First-principles data

Cl5 N1 Sc4 (C2/m)
functional: DFT (r2SCAN)
energy of formation: -2.12 eV/atom